Simulation summary

Crystal	Symmetry	System	Theory	Result
GaSn9	No. 82	wavelength: 633, thickness: 10	DFT-r2SCAN	lowest of the three principal plasma energies 3.28 eV; ratio of the second-largest to the largest principal plasma energy 0.99; spectral width of the transparent region above the lowest plasmon frequency 0.00 eV; reflectivity at 633 nm 39 %; plasmonic quality factor −ε1/ε2 at 633 nm 0.00; L* 69
CuAsTe	Pnma	wavelength: 2500, thickness: 10	r²SCAN+rVV10	lowest of the three principal plasma energies 1.76 eV; ratio of the second-largest to the largest principal plasma energy 0.90; reflectivity at 2500 nm 53 %; plasmonic quality factor −ε1/ε2 at 2500 nm 0.05; L* 69; a* 1
YSc6Se8	No. 225	-	DFT-r2SCAN	lowest of the three principal plasma energies 4.13 eV; ratio of the second-largest to the largest principal plasma energy 1; solar absorptance αs (flat surface) 51 %; visible light transmittance of a film 10 nm thick 90 %; plasmonic quality factor −ε1/ε2 at 633 nm 0.00; reflectivity at 633 nm 12 %
LaYB4C4	P4/mbm	-	DFT-r2SCAN	lowest of the three principal plasma energies 4.06 eV; ratio of the second-largest to the largest principal plasma energy 1; solar absorptance αs (flat surface) 52 %; visible light transmittance of a film 10 nm thick 63 %; plasmonic quality factor −ε1/ε2 at 633 nm 0.00; reflectivity at 633 nm 29 %
Sc2Hf5N8	No. 139	-	DFT-r2SCAN	lowest of the three principal plasma energies 4.80 eV; ratio of the second-largest to the largest principal plasma energy 1; solar absorptance αs (flat surface) 50 %; visible light transmittance of a film 10 nm thick 87 %; plasmonic quality factor −ε1/ε2 at 633 nm 0.00; reflectivity at 633 nm 11 %
Ge4Mo3N9	P63/mmc	-	DFT-r2SCAN	lowest of the three principal plasma energies 0.00 eV; ratio of the second-largest to the largest principal plasma energy 1; solar absorptance αs (flat surface) 70 %; visible light transmittance of a film 200 nm thick 2 %; plasmonic quality factor −ε1/ε2 at 555 nm 0.00; reflectivity at 555 nm 33 %
In3O4	No. 227	-	r²SCAN+rVV10	lowest of the three principal plasma energies 3.10 eV; ratio of the second-largest to the largest principal plasma energy 1; solar absorptance αs (flat surface) 66 %; visible light transmittance of a film 200 nm thick 14 %; plasmonic quality factor −ε1/ε2 at 555 nm 0.00; reflectivity at 555 nm 7 %